alpha-tin in Fd-3m was studied in GGA-PBE, where its cell volume V equals 295.7 Å³ and its number of atoms in the cell equals 8.

FeGe2 (iron digermanide) in Fmmm was studied in GGA-PBE, where its unit cell volume equals 346.9 Å³ and its number of atoms in the cell equals 24.

Na2TaNbO6 in R-3 was studied in SevenNet-l3i5 (machine-learned potential), where its volume of the conventional unit cell (hexagonal axes) equals 369.3 Å³ and its number of formula units Z equals 3.

Mg2ZnO3 in Cmcm was studied in r2SCAN meta-GGA, where its cell volume equals 225.8 Å³ and its number of formula units Z equals 4.

Hg2Zn4S5Se in R3m was studied in CAM-B3LYP, where its volume of the conventional unit cell (hexagonal axes) equals 810.5 Å³ and its number of atoms in the cell equals 36.

TaNbCN in P3m1 was studied in GGA-PBE, where its unit cell volume equals 44.92 Å³ and its number of formula units Z equals 1.

Hf3Zr3N4O6 in Cm was studied in GGA-PBEsol, where its volume of the conventional unit cell equals 444.1 Å³ and its number of formula units Z equals 2.

rock-salt NbC in Fm-3m was studied in PET-OMat-S (machine-learned potential), where its conventional cell volume (Z = 4) equals 91.41 Å³.

Within GFN1-xTB (tight binding), Cu8Al in I4/mmm is found to have a cell volume V (18 atoms) of 260.6 Å³ and a volume per atom of 14.48 Å³.

Within r2SCAN+rVV10, KCuBrCl2 in I4/mcm is found to have a conventional cell volume of 479.6 Å³ and a number of atoms in the cell of 20.

Pb4Sn2S3Se3 in Cm was studied in r2SCANh+SOC, where its volume of the conventional unit cell equals 670.2 Å³, its number of formula units Z equals 2 and its volume per atom equals 27.93 Å³.

Within SevenNet-l3i5 (machine-learned potential), TiWMn4 in F-43m is found to have a unit-cell volume (Z = 4) of 297.7 Å³ and a volume per atom of 12.40 Å³.

Within optB86b-vdW, NaPbSeBr in P4/nmm is found to have a unit cell volume of 227.9 Å³ and a number of atoms in the cell of 8.

Cs2SnBr4I2 in I4/mmm was studied in PET-OMat-S+D3(BJ) (machine-learned potential), where its conventional cell volume equals 702.6 Å³ and its number of formula units Z equals 2.

LaScRu2O6 in R3 was studied in SevenNet-0 (machine-learned potential) (remark: doubtful: it relaxed to a cell whose proportions differ from the given one's by over 8%), where its unit cell volume (hexagonal axes, Z = 3) equals 368.0 Å³.

Within r2SCAN+D3(BJ), C7H5Bi in Pc is found to have a unit-cell volume (26 atoms) of 310.4 Å³.

Within PET-OMAD-S (machine-learned potential), cubic cobalt monogermanide is found to have a volume of the unit cell (Z = 4) of 95.14 Å³.

Within r2SCAN-L, WIr in I41/amd is found to have a unit cell volume of 121.9 Å³ and a number of atoms in the cell of 8.

Within GGA-PBE, Ti3Pt3Ge2Si in P3m1 is found to have a volume of the conventional unit cell of 158.7 Å³ and a number of atoms in the cell of 9.

CoCu2In3 in C2/m was studied in r2SCAN meta-GGA, where its unit cell volume (12 atoms) equals 190.5 Å³.

Cd2Sn3O8 in P4332 was studied in HSE06 hybrid DFT, where its cell volume V (Z = 4) equals 744.6 Å³ and its volume per atom equals 14.32 Å³.

Within GGA-PBEsol, LaNiBN in P4/nmm is found to have a volume of the unit cell (Z = 2) of 102.4 Å³.

Na3Co(CO3)2Cl in Fd-3 was studied in r2SCAN+U, where its cell volume V (208 atoms) equals 2739 Å³.

Within r2SCAN+U, Sr2FeHfO6 in R-3 is found to have a volume of the unit cell (hexagonal axes) of 755.4 Å³ and a number of formula units Z of 6.